We ran r2SCAN+U on VO2(R) and found that its Bader partial charge averaged over V sites is 2.24 e and its Bader partial charge averaged over O sites is -1.12 e. When Al2Au6Mn [C2/m, No. 12] is calculated with r²SCAN, the Bader partial charge averaged over Mn sites is 1.05 e, the Bader partial charge averaged over Au sites is -0.82 e and the Bader partial charge averaged over Al sites is 1.95 e. We ran r²SCAN on Sn5Zn2Ca5 [Immm, No. 71] and found that its Bader partial charge averaged over Ca sites is 1.35 e, its Bader partial charge averaged over Zn sites is -0.25 e and its Bader partial charge averaged over Sn sites is -1.25 e. When Ba2GeO2Te2 [P21/m] is calculated with r2SCAN+rVV10, the Bader partial charge averaged over Ba sites is 1.50 e, the Bader partial charge averaged over Ge sites is 1.35 e, the Bader partial charge averaged over O sites is -1.36 e and the Bader partial charge averaged over Te sites is -0.81 e. When PrKTe2 [R-3m, No. 166] is calculated with r2SCAN+rVV10, the Bader partial charge averaged over K sites is 0.79 e, the Bader partial charge averaged over Pr sites is 1.79 e and the Bader partial charge averaged over Te sites is -1.29 e. We ran r2SCAN+rVV10 on PbTlK2Br6 [P21/c, No. 14] and found that its Bader partial charge averaged over K sites is 0.86 e, its Bader partial charge averaged over Tl sites is 0.86 e, its Bader partial charge averaged over Pb sites is 1.19 e and its Bader partial charge averaged over Br sites is -0.63 e. When TaRuMgO6 [P42nm, No. 102] is calculated with r²SCAN, the Bader partial charge averaged over Mg sites is 1.77 e, the Bader partial charge averaged over Ru sites is 2.21 e, the Bader partial charge averaged over Ta sites is 3.03 e and the Bader partial charge averaged over O sites is -1.17 e. We ran r2SCAN+U on CoCu3Cl2F6 [C2/m, No. 12] and found that its Bader partial charge averaged over Cu sites is 1.30 e, its Bader partial charge averaged over Co sites is 1.57 e, its Bader partial charge averaged over Cl sites is -0.50 e and its Bader partial charge averaged over F sites is -0.74 e. We ran r²SCAN on Ta4BSe5 [C2/m, No. 12] and found that its Bader partial charge averaged over Ta sites is 1.60 e, its Bader partial charge averaged over B sites is -1.89 e and its Bader partial charge averaged over Se sites is -0.90 e. When Al6YLa [R3m, No. 160] is calculated with r²SCAN, the Bader partial charge averaged over La sites is 1.06 e, the Bader partial charge averaged over Y sites is 1.45 e and the Bader partial charge averaged over Al sites is -0.42 e. When Ho5S7 [C2/m, No. 12] is calculated with r²SCAN, the Bader partial charge averaged over Ho sites is 1.92 e and the Bader partial charge averaged over S sites is -1.37 e. When VOF3 [P21/c, No. 14] is calculated with r2SCAN+rVV10, the Bader partial charge averaged over V sites is 2.41 e, the Bader partial charge averaged over O sites is -0.59 e and the Bader partial charge averaged over F sites is -0.61 e.